We ran r2SCAN on ScLuZr₆ (P6̄m2) and found that its ρ is 6.618 g/cc, its average nearest-neighbor distance is 3.196 Å, its cell parameter a is 6.567 Å, its unit-cell parameter c is 5.155 Å and its ⟨d_NN⟩ (Lu site, 12-fold coordination) is 3.249 Å.
When SrGaSbO (P63mc) is calculated with r2SCAN, the antimony 5p occupation number per atom is 3.9, the occupied Sb 5p band center relative to the valence band maximum is -2.36 eV, the oxygen 2p occupation number per atom is 5.2 and the occupied O 2p band center relative to the valence band maximum is -3.68 eV.
When α-FeSi₂ deposited on AlSb (001) is calculated with r2SCAN, the γ_int is 1.29 J/m^2.
We ran the study of a defect in HSE06 (with r²SCAN's lattice and size correction) on the v_O defect in monoclinic lanthanum tantalate (P2₁/c) and found that its E_C − E_D (HSE06) is 0.71 eV and its HSE06 trap depth of the deepest defect level, relative to the nearest band edge is 1.04 eV.
We ran HSE06 on NbMo5PtAl (Pmm2) and found that its DOS within ~0.2 eV of E_F is 0.704 states/eV per atom.
We ran HSE06 on the Pᵢ defect in rutile (titanium dioxide) and found that its emission FWHM at 300 K for hole capture in charge state +4 is 0.71 eV.
When the Al_Zn defect in zinc diselenite (Pbcn) is calculated with r²SCAN with HSE06 band edges, the zero-phonon line (ZPL) for hole capture at q = 0 is 2.76 eV, the relaxation energy for hole capture in charge state 0 is 1.81 eV, the avg. phonon energy (h⁺ capture at q = 0) is 42 meV, the Huang–Rhys factor S (lower bound, hole capture, q = 0) is 43.6, the classical energy barrier for hole capture by multiphonon emission at charge 0 is 0.12 eV and the luminescence band maximum for radiative capture of a hole by the defect with charge 0 is 0.95 eV.
We ran r²SCAN+U on Fr2UCl6 (P-3m1) and found that its m(U) is 1.88 μB.